Simulation summary

Nb3Re2C (space group P4132) | r²SCAN | cell volume (Z = 4) 358.1 Å³
PbTaF9 (space group C2/c) | optB86b-vdW | cell volume 642.0 Å³ | number of atoms in the cell 44 | volume per atom 14.59 Å³
MoGeBi (space group Pnma, orthorhombic) | r2SCAN+rVV10 | cell volume (12 atoms) 255.0 Å³ | volume per atom 21.25 Å³
WNb5C3N3 (space group P3m1, trigonal) | MS0 | cell volume (Z = 1) 128.3 Å³ | volume per atom 10.69 Å³